DFT results

With DFT-r2SCAN, we obtain for hexagonal YCo in P6₃/mmc a cell volume (Z = 6) of 244.4 Å³.
Calculations on monoclinic BiGa₂AlN₄ in Pm with DFT-PBE yield a unit cell volume of 107.3 Å³ and a number of atoms in the cell of 8.
With PET-MAD-S 1.6 (machine-learned potential), we obtain for In3GaTeSeS2 in Pm a volume of the conventional unit cell (8 atoms) of 214.2 Å³.
Calculations on ScInSe3 in R3m with PET-OMAD-S+D3(BJ) (machine-learned potential) yield a cell volume (hexagonal axes) of 367.8 Å³ and a number of atoms in the cell of 15.
Calculations on Cd3Zn3(BO3)4 in R3 with r²SCANh yield a unit cell volume (hexagonal axes) of 753.1 Å³, a number of formula units Z of 3 and a volume per atom of 11.41 Å³.
With DFT-HSE06, we obtain for Sr3ScInSb4 in Pmn21 a unit cell volume of 626.4 Å³, a number of atoms in the cell of 18 and a volume per atom of 34.80 Å³.
Calculations on orthorhombic LuFe₅Al₇ in Imm2 with DFT-PBE yield a cell volume V of 370.5 Å³, a number of formula units Z of 2 and a volume per atom of 14.25 Å³.
With rVV10, we obtain for trigonal GeAlSbSe in P3m1 a cell volume V (4 atoms) of 113.5 Å³ and a volume per atom of 28.39 Å³.